DFT results

With DFT-HSE06, we obtain for ordered Al₂SiSe₀.₅S₀.₅ (I4̄2m, #121) a unit cell volume (16 atoms) of 360.5 Å³. Calculations on Np₂N (P3̄m1, #164) with DFT-r2SCAN yield a unit cell volume of 43.29 Å³ and a number of formula units Z of 1. With DFT-r2SCAN, we obtain for AlScCuO₄ (Cm, #8) a unit cell volume of 298.2 Å³, a number of atoms in the cell of 28 and a volume per atom of 10.65 Å³. Calculations on SnSi₇ (Cmm2, #35) with rev-vdW-DF2 yield a unit-cell volume of 370.7 Å³, a number of formula units Z of 2 and a volume per atom of 23.17 Å³. With DFT-PBEsol, we obtain for PtCaAs₂O₈ (C2/m, #12) a unit cell volume of 311.2 Å³, a number of formula units Z of 2 and a volume per atom of 12.96 Å³. With DFT-r2SCAN, we obtain for SnPbCa₂Te₄ (R3̄m, #166) a unit cell volume (hexagonal axes) of 802.3 Å³, a number of formula units Z of 3 and a volume per atom of 33.43 Å³. Calculations on La₄GeSb (P2₁/m, #11) with DFT-PBEsol (remark: doubtful: it relaxed to a cell whose proportions differ from the given one's by over 8%) yield a unit cell volume (12 atoms) of 367.9 Å³. With MACE-MPA-0 (machine-learned potential), we obtain for K₂SeO₄ (I4/mmm, #139) a cell volume V of 224.8 Å³, a number of formula units Z of 2 and a volume per atom of 16.06 Å³. With PET-OMat-S (machine-learned potential), we obtain for PbNbCSn (P3m1, #156) a cell volume V (Z = 1) of 86.85 Å³ and a volume per atom of 21.71 Å³. With r2SCAN+D3(BJ), we obtain for C₃S₂ (Cmce, #64) a volume of the conventional unit cell of 414.1 Å³, a number of atoms in the cell of 20 and a volume per atom of 20.70 Å³. Calculations on InCuC₄N₄ (P4̄3m, #215) with MACE-MPA-0 (machine-learned potential) yield a unit cell volume of 231.2 Å³, a number of atoms in the cell of 10 and a volume per atom of 23.12 Å³. With PBE+U, we obtain for Zn2Cr2Ta2O9 (C2) a volume of the conventional unit cell of 708.6 Å³ and a number of atoms in the cell of 60.